Calculated properties

r²SCAN+rVV10 run on Ba2VS4 in P2_1/m finished: nearest-neighbour V–S distance = 2.18 Å, nearest-neighbour Ba–S distance = 3.12 Å
r²SCAN+rVV10 run on K2CuVS4 in Fddd, at 300 K finished: median mean free path Λ of thermal energy carriers = 8.6 nm, median heat-carrier speed = 2.1 km s⁻¹, median τph (heat carriers) = 4.4 ps